{"formula": "tetragonal Cs2TaSBr5", "sg": "I4mm", "xc": "r²SCAN", "remark": "without LO-TO splitting", "ω_max(Γ) [cm^-1]": 474}
{"formula": "tetragonal Y2Ti2O5Te2", "sg": "I4/mmm", "xc": "r2SCAN+rVV10", "remark": "without LO-TO splitting", "ω_max(Γ) [cm^-1]": 747}
{"formula": "VMoGe4", "sg": "C2/m", "xc": "HSE06", "remark": "without LO-TO splitting", "ω_max(Γ) [cm^-1]": 294}
{"formula": "rhombohedral NaLi2Sb", "sg": "R3m", "xc": "SG4", "remark": "without LO-TO splitting", "ω_max(Γ) [cm^-1]": 398}
{"formula": "CdHg3S4", "sg": "P-43m", "case": "on the lattice of MgHg3S4", "xc": "PET-MAD-S 1.6 (machine-learned potential)", "remark": "without LO-TO splitting", "ω_max(Γ) [cm^-1]": 281}
{"formula": "tetragonal La2PtZnN", "sg": "P4/mmm", "xc": "r²SCAN", "remark": "without LO-TO splitting", "ω_max(Γ) [cm^-1]": 587}
{"formula": "CsBeBrCl2", "sg": "Cc", "case": "+2.4% uniaxial strain along [100], other dimensions held", "xc": "PBEsol", "remark": "without LO-TO splitting", "ω_max(Γ) [cm^-1]": 593}
{"formula": "orthorhombic SrBiO2Br", "sg": "Cmcm", "xc": "r²SCAN", "remark": "without LO-TO splitting", "ω_max(Γ) [cm^-1]": 558}